Computed values

Within r2SCAN+rVV10, Co<sub>2</sub>La<sub>6</sub>Pd (space group P-31m, No. 162) is found to have a plasma frequency of 2.94 eV, a rms Fermi velocity of 3.24 ×10⁵ m/s, a resistivity times mean free path of 19.8 ×10⁻¹⁶ Ω m², a lowest plasma frequency of 2.81 eV, a highest plasma frequency of 3.20 eV and a resistivity times mean free path along best axis of 16.7 ×10⁻¹⁶ Ω m².